Calculated properties

PET-MAD-S 1.6 (machine-learned potential) predicts that trigonal Ga2NAs (P3m1) has a unit cell volume (Z = 1) of 66.74 Å³. vdW-DF2 gives YInSnMoS8 (I-4m2) a unit cell volume (24 atoms) of 682.7 Å³. r2SCAN+rVV10 predicts that HfZr4S10 (C2/m) has a unit cell volume (30 atoms) of 683.4 Å³ and a volume per atom of 22.78 Å³. r2SCAN+D3(BJ) gives PdNb2S6 (C2/m) a unit cell volume of 346.8 Å³ and a number of formula units Z of 2. r2SCAN+U gives LiMgAsO4 (Pnma) a unit cell volume (28 atoms) of 301.6 Å³ and a volume per atom of 10.77 Å³. r2SCAN predicts that orthorhombic Zr6AgZn5 (Immm) has a unit cell volume (Z = 2) of 448.8 Å³. r2SCAN predicts that Y3SnB (Pm-3m) has a unit cell volume (Z = 1) of 126.5 Å³ and a volume per atom of 25.31 Å³. HSE06 predicts that monoclinic Sc5Ga4 (C2/m) has a unit cell volume (18 atoms) of 356.4 Å³.